Simulation summary

formula; functional; remark; result
K2PtCl6 (100) (Fm-3m)/ZnWO4 (010) (P2/c) junction; r2SCAN+rVV10 with HSE06 band edges; -; "ΔE_v (film relative to the substrate) 0.735 eV; ΔE_c (film relative to the substrate) -0.689 eV"
MoTe2 (0001) (P6_3/mmc)/SrGeTeO6 (11-20) (P312) junction, coincidence cell 2; r2SCAN+rVV10 with HSE06 band edges; -; "ΔE_v (film relative to the substrate) 3.60 eV; ΔE_c (film relative to the substrate) -0.438 eV"
I-42d AgInS2(110) on Pm-3m BaSnO3(110); r2SCAN+rVV10 with HSE06 band edges; -; "ΔE_v (film relative to the substrate) 1.91 eV; ΔE_c (film relative to the substrate) 0.780 eV"
Rb2Se (111) (Fm-3m)/MgAl2O4 (111) (Fd-3m) junction, coincidence cell 2; r2SCAN+rVV10 with HSE06 band edges; -; "ΔE_v (film relative to the substrate) 0.181 eV; ΔE_c (film relative to the substrate) -4.46 eV"
MgPSe3 (0001) (R-3)/GeO2 (110) (P4_2/mnm) junction; r2SCAN+rVV10 with HSE06 band edges; -; "ΔE_v (film relative to the substrate) 2.71 eV; ΔE_c (film relative to the substrate) 1.97 eV"
LaYO3 (110) (Pnma)/MgNb2O6 (100) (Pbcn) junction; r2SCAN+rVV10 with HSE06 band edges; -; "ΔE_v (film relative to the substrate) 0.837 eV; ΔE_c (film relative to the substrate) 2.01 eV"
La2O2S (0001) (P-3m1)/GaAs (111)A (F-43m) junction, coincidence cell 2; r2SCAN+rVV10 with HSE06 band edges; -; "ΔE_v (film relative to the substrate) -2.62 eV; ΔE_c (film relative to the substrate) 0.162 eV"
BaHCl (101) (P4/nmm)/Ge (110) (Fd-3m) junction, coincidence cell 2; r2SCAN+rVV10 with HSE06 band edges; -; "ΔE_v (film relative to the substrate) -3.02 eV; ΔE_c (film relative to the substrate) 0.741 eV"
Pnma MoO3(100) on C2/m Sc2Si2O7(110); r2SCAN+rVV10 with HSE06 band edges; -; "ΔE_v (film relative to the substrate) -1.39 eV; ΔE_c (film relative to the substrate) -4.58 eV"
P-4m2 AlGaAs2(112) [zincblende (110)] on P63/mmc MoSe2(0001); r2SCAN+rVV10 with HSE06 band edges; -; "ΔE_v (film relative to the substrate) -0.18 eV; ΔE_c (film relative to the substrate) 0.17 eV"
RbH (100) (Fm-3m)/BaSnO3 (100) (Pm-3m) junction; r2SCAN+rVV10 with HSE06 band edges; -; "ΔE_v (film relative to the substrate) 0.128 eV; ΔE_c (film relative to the substrate) 1.44 eV"
ZnSnAs2 (101) (I-42d)/MgF2 (110) (P4_2/mnm) junction; r2SCAN+rVV10 with HSE06 band edges; -; "ΔE_v (film relative to the substrate) 6.27 eV; ΔE_c (film relative to the substrate) -2.72 eV"
BaSrTi2O6 (100) (I4mm) [perovskite (110)]/ZnF2 (100) (P4_2/mnm) junction; r2SCAN+rVV10 with HSE06 band edges; -; "ΔE_v (film relative to the substrate) 2.60 eV; ΔE_c (film relative to the substrate) -0.250 eV"
Th3N4 (0001) (R-3m)/TeO2 (110) (P4_12_12) junction; r2SCAN+rVV10 with HSE06 band edges; -; "ΔE_v (film relative to the substrate) 1.80 eV; ΔE_c (film relative to the substrate) -0.09 eV"
Te (10-10) (P3_121)/HfO2 (110) (Pca2_1) junction; r2SCAN+rVV10 with HSE06 band edges; -; "ΔE_v (film relative to the substrate) 2.67 eV; ΔE_c (film relative to the substrate) -2.96 eV"
InP (110) (F-43m)/ScAlN2 (010) (Pmc2_1) [wurtzite (10-10)] junction; r2SCAN+rVV10 with HSE06 band edges; -; "ΔE_v (film relative to the substrate) 1.17 eV; ΔE_c (film relative to the substrate) -1.66 eV"
NiF2 (110) (P4_2/mnm)/CuRhO2 (10-14) (R-3m) junction; r2SCAN+rVV10 with HSE06 band edges; -; "ΔE_v (film relative to the substrate) -1.32 eV; ΔE_c (film relative to the substrate) 2.37 eV"
I-42d ZnSnP2(110) on Fd-3m Si(100), fit 4; r2SCAN+rVV10 with HSE06 band edges; -; "ΔE_v (film relative to the substrate) -0.0982 eV; ΔE_c (film relative to the substrate) 0.503 eV"
SrCaGe (101) (Pnma)/SiSe2 (100) (Ibam) junction; r2SCAN+rVV10 with HSE06 band edges; -; "ΔE_v (film relative to the substrate) 2.15 eV; ΔE_c (film relative to the substrate) 0.35 eV"
BaMg2Bi2 (0001) (P-3m1)/Si (111) (Fd-3m) junction; r2SCAN+rVV10 with HSE06 band edges; -; "ΔE_v (film relative to the substrate) 0.0900 eV; ΔE_c (film relative to the substrate) -0.455 eV"
Al2O3 (100) (C2/m)/SrHfO3 (010) (Pnma) junction; r2SCAN+rVV10 with HSE06 band edges; -; "ΔE_v (film relative to the substrate) 0.07 eV; ΔE_c (film relative to the substrate) 0.97 eV"
Ta2O5 (100) (C2/c)/Se (10-10) (P3_121) junction; r2SCAN+rVV10 with HSE06 band edges; -; "ΔE_v (film relative to the substrate) -2.53 eV; ΔE_c (film relative to the substrate) 0.58 eV"
ZnS (110) (F-43m)/CsS (101) (Immm) junction, coincidence cell 2; r2SCAN+rVV10 with HSE06 band edges; -; "ΔE_v (film relative to the substrate) -0.135 eV; ΔE_c (film relative to the substrate) 0.565 eV"
PbSe (100) (Fm-3m)/CuAlTe2 (110) (I-42d) junction, coincidence cell 3; r2SCAN+rVV10 with HSE06 band edges; -; "ΔE_v (film relative to the substrate) -0.0916 eV; ΔE_c (film relative to the substrate) -1.89 eV"
CaS (100) (Fm-3m)/Ag2ZnSnS4 (001) (I-42m) junction; r2SCAN+rVV10 with HSE06 band edges; -; "ΔE_v (film relative to the substrate) -0.30 eV; ΔE_c (film relative to the substrate) 1.77 eV"
Pnma BaCeO3(010) on Fm-3m PbSe(100); r2SCAN+rVV10 with HSE06 band edges; -; ΔE_v (film relative to the substrate) -2.17 eV
LiAlGe (110) (F-43m)/Cu2O (110) (Pn-3m) junction; r2SCAN+rVV10 with HSE06 band edges; -; "ΔE_v (film relative to the substrate) 0.98 eV; ΔE_c (film relative to the substrate) -0.65 eV"
Bi2In4S9 (001) (P2_1/m)/KLaO2 (10-14) (R-3m) junction; r2SCAN+rVV10 with HSE06 band edges; -; "ΔE_v (film relative to the substrate) 0.46 eV; ΔE_c (film relative to the substrate) -2.37 eV"
BaSrTi2O6 (110) (I4mm) [perovskite (100)]/BaTiO3 (100) (P4mm) junction; r2SCAN+rVV10 with HSE06 band edges; -; "ΔE_v (film relative to the substrate) -0.09 eV; ΔE_c (film relative to the substrate) -0.07 eV"
AgAlTe2 (101) (I-42d)/ZnSnSb2 (101) (I-42d) junction, coincidence cell 2; r2SCAN+rVV10; this method missed its lab check; "ΔE_v (film relative to the substrate) -0.53 eV; ΔE_c (film relative to the substrate) 0.99 eV"
CaS (100) (Fm-3m)/LaOF (100) (P4/nmm) junction, coincidence cell 3; r2SCAN+rVV10 with HSE06 band edges; -; "ΔE_v (film relative to the substrate) 2.13 eV; ΔE_c (film relative to the substrate) -0.871 eV"
BaTe3 (001) (P-42_1m)/Ba2ZnN2 (001) (I4/mmm) junction; r2SCAN+rVV10 with HSE06 band edges; -; "ΔE_v (film relative to the substrate) -0.84 eV; ΔE_c (film relative to the substrate) -0.64 eV"